Computed values

compound & symmetry & case & theory & result \\
\hline
cubic Li$_{2}$PtAl & F-43m & - & r²SCAN & closest Li–Al contact distance 2.60 angstrom; minimum Li–Li interatomic distance 2.60 angstrom; closest Li–Pt contact distance 2.60 angstrom \\
C15 TiCo$_{2}$ & Fd-3m & +1% biaxial strain in the (110) plane & HSE12 & lowest zone-center optical phonon frequency (negative if imaginary) -108.6 1/cm \\
RbCl2F7 & P-1 & - & r²SCAN & electron effective mass m* 2.00 m_e \\
tetragonal Ti$_{10}$NiSnSb$_{4}$ & I422 & 121Sb Mössbauer effect & r²SCAN & δ(Sb) relative to InSb 2.28 mm/s; e²qQ for Sb -5.51 mm/s; EFG V$_{zz}$ (Sb) 12.6 ×10²¹ V/m²; η$_{Q}$(Sb) 0.70 \\